r²SCAN run on Y6AsSe5 in C2/m finished: barycentre of the filled part of the Se 4p band referenced to the Fermi energy = -5.19 eV
r²SCAN run on lanthanum nickel rhodium phosphide (LaNiRhP2) in P4/nmm finished: barycentre of the filled part of the Rh 4d band referenced to the Fermi energy = -3.37 eV, phosphorus 3p occupation number per atom = 3.5, barycentre of the filled part of the P 3p band referenced to the Fermi energy = -4.60 eV
r2SCAN+rVV10 run on La-Sn-Bi compound LaSn2Bi2 in Cmcm finished: barycentre of the filled part of the Sn 5p band referenced to the Fermi energy = -3.08 eV, bismuth 6s occupation number per atom = 1.7, barycentre of the filled part of the Bi 6s band referenced to the Fermi energy = -10.88 eV, bismuth 6p occupation number per atom = 3.2, barycentre of the filled part of the Bi 6p band referenced to the Fermi energy = -2.55 eV
r2SCAN+rVV10 run on Bi1 Sb2 Se3 Y6 in C2/m finished: barycentre of the filled part of the Sb 5s band referenced to the Fermi energy = -9.94 eV, antimony 5p occupation number per atom = 3.9, barycentre of the filled part of the Sb 5p band referenced to the Fermi energy = -2.99 eV, selenium 4p occupation number per atom = 4.6, barycentre of the filled part of the Se 4p band referenced to the Fermi energy = -5.10 eV
r²SCAN run on Ge1 Hf1 Se1 in P4/nmm finished: barycentre of the filled part of the Se 4p band referenced to the Fermi energy = -4.63 eV
r2SCAN+rVV10 run on Cs1 Ge1 Te3 Yb1 in Cmcm finished: barycentre of the filled part of the Ge 4s band referenced to the Fermi energy = -8.29 eV, germanium 4p occupation number per atom = 2.3, tellurium 5s occupation number per atom = 1.7, barycentre of the filled part of the Te 5s band referenced to the Fermi energy = -11.33 eV, tellurium 5p occupation number per atom = 4.5, barycentre of the filled part of the Te 5p band referenced to the Fermi energy = -2.75 eV
r²SCAN run on GdNi4P2 in P42/mnm finished: barycentre of the filled part of the P 3p band referenced to the Fermi energy = -4.90 eV
r²SCAN run on yttrium vanadium zinc carbide (Y4V2Zn3C3) in C2/c finished: barycentre of the filled part of the C 2p band referenced to the Fermi energy = -2.86 eV
r2SCAN+rVV10 run on La6As2SeS3 in C2/m finished: barycentre of the filled part of the As 4p band referenced to the Fermi energy = -2.62 eV, selenium 4p occupation number per atom = 4.5, barycentre of the filled part of the Se 4p band referenced to the Fermi energy = -4.28 eV, sulfur 3p occupation number per atom = 4.5, barycentre of the filled part of the S 3p band referenced to the Fermi energy = -4.60 eV
r2SCAN+rVV10 run on tin bismuth arsenide (Sn2BiAs) in R-3m finished: barycentre of the filled part of the Bi 6p band referenced to the Fermi energy = -2.75 eV, arsenic 4s occupation number per atom = 1.7, barycentre of the filled part of the As 4s band referenced to the Fermi energy = -10.85 eV, arsenic 4p occupation number per atom = 3.5, barycentre of the filled part of the As 4p band referenced to the Fermi energy = -3.37 eV
r²SCAN run on La2Fe5C4 in Fmmm finished: barycentre of the filled part of the C 2p band referenced to the Fermi energy = -4.67 eV
r²SCAN run on C3 Cr4 Ge3 Zr2 in C2/c finished: barycentre of the filled part of the Ge 4p band referenced to the Fermi energy = -4.06 eV, carbon 2p occupation number per atom = 3.3, barycentre of the filled part of the C 2p band referenced to the Fermi energy = -4.42 eV
r²SCAN run on Ge1 S4 V2 in C2/m finished: barycentre of the filled part of the S 3p band referenced to the Fermi energy = -3.70 eV
r2SCAN+rVV10 run on As1 S2 Sn6 Te3 in C2/m finished: barycentre of the filled part of the As 4p band referenced to the Fermi energy = -3.15 eV, tellurium 5s occupation number per atom = 1.8, barycentre of the filled part of the Te 5s band referenced to the Fermi energy = -11.47 eV, tellurium 5p occupation number per atom = 4.3, barycentre of the filled part of the Te 5p band referenced to the Fermi energy = -3.01 eV, sulfur 3p occupation number per atom = 4.6
r2SCAN+rVV10 run on Ge1 La4 Te3 in Cmmm finished: barycentre of the filled part of the Ge 4p band referenced to the Fermi energy = -1.52 eV, tellurium 5s occupation number per atom = 1.6, barycentre of the filled part of the Te 5s band referenced to the Fermi energy = -11.99 eV, tellurium 5p occupation number per atom = 4.4, barycentre of the filled part of the Te 5p band referenced to the Fermi energy = -3.73 eV
r2SCAN+rVV10 run on GeNbTe6 in C2/m finished: barycentre of the filled part of the Te 5s band referenced to the Fermi energy = -11.64 eV, tellurium 5p occupation number per atom = 4.1, barycentre of the filled part of the Te 5p band referenced to the Fermi energy = -3.38 eV
r2SCAN+rVV10 run on Ti4SnTe8 in R-3m finished: barycentre of the filled part of the Te 5s band referenced to the Fermi energy = -11.49 eV, tellurium 5p occupation number per atom = 4.4, barycentre of the filled part of the Te 5p band referenced to the Fermi energy = -3.03 eV
r2SCAN+rVV10 run on La4 P1 Sn1 Te2 in P2/m finished: barycentre of the filled part of the Te 5p band referenced to the Fermi energy = -3.54 eV
r2SCAN+rVV10 run on calcium plutonium telluride (Ca3PuTe4) in P4/mmm finished: barycentre of the filled part of the Te 5p band referenced to the Fermi energy = -3.57 eV
r2SCAN+rVV10 run on P1 Te5 Y6 in C2/m finished: barycentre of the filled part of the Te 5p band referenced to the Fermi energy = -4.24 eV
r2SCAN+rVV10 run on Eu11Zn6As12 in C2/m finished: barycentre of the filled part of the As 4s band referenced to the Fermi energy = -11.18 eV, arsenic 4p occupation number per atom = 3.9, barycentre of the filled part of the As 4p band referenced to the Fermi energy = -2.97 eV
r²SCAN run on Sr2Pd3GeSb4 in P-4m2 finished: barycentre of the filled part of the Sb 5s band referenced to the Fermi energy = -9.70 eV, antimony 5p occupation number per atom = 3.7, barycentre of the filled part of the Sb 5p band referenced to the Fermi energy = -3.39 eV
r²SCAN run on S3 Se2 Te1 Y6 in C2/m finished: barycentre of the filled part of the Se 4p band referenced to the Fermi energy = -4.77 eV, sulfur 3p occupation number per atom = 4.6, barycentre of the filled part of the S 3p band referenced to the Fermi energy = -5.77 eV
r²SCAN run on Yb-Cu-Bi compound YbCuBi in P6_3/mmc finished: barycentre of the filled part of the Bi 6s band referenced to the Fermi energy = -11.86 eV, bismuth 6p occupation number per atom = 3.8, barycentre of the filled part of the Bi 6p band referenced to the Fermi energy = -3.34 eV